Formula  Symmetry  System  Method  Workfunction [eV]
BaIr2Cu(10-11) slab  R3m  top layer Cu, then Ba  r²SCAN  3.13
CrTe(103) slab  P4_2/mmc  -  r²SCAN  4.86
MnVTe3  P-31c  (2-1-12) surface  r²SCAN  5.08
Ti2PdCu2  Immm  (105) surface  r²SCAN  4.06
CaCo2Ga3(100) slab  Cmcm  top layer CaGa, then Ga  r²SCAN  3.56
Hf6CoPd2(010) slab  Amm2  6.9 Å film  r²SCAN  4.05
Pt2SnO6  C2/m  (001) surface  r²SCAN  6.72
TaCo5  Cmmm  (100) surface, 7.1 Å film  r²SCAN+rVV10  4.54
Y6Co2Zn(101) slab  Immm  top layer Zn, then YCo  r²SCAN  3.52
PdU2S4(111) slab  Fdd2  top layer half a plane of U, then S  r²SCAN  4.19
Mg2Au3Zn(110) slab  P4/mmm  top layer Mg2Au3Zn, then Mg2Au3Zn  r²SCAN  4.30
PdPS(001) slab  P2_13  14.5 Å film  GGA-PBEsol  5.24